First-principles data

At the r2SCAN with HSE06's shift level, amorphous In₀.₆₅Ga₀.₂₃Ge₀.₁₂Ox (remark: a learned potential made the glass) shows a refractive index at 633 nm of 2.037.
According to r2SCAN with HSE06's shift, amorphous indium gallium tin oxide (In₀.₇₆Ga₀.₁₂Sn₀.₁₂O₁.₅₆) (remark: a learned potential made the glass) has a refractive index at 633 nm of 2.113.
At the r2SCAN with HSE06's shift level, amorphous In66Sn34 oxide (remark: a learned potential made the glass) shows a refractive index at 633 nm of 2.111.
According to r2SCAN with HSE06's shift, amorphous InHfOx (In:Hf = 83:17) (remark: a learned potential made the glass) has a refractive index at 633 nm of 2.093.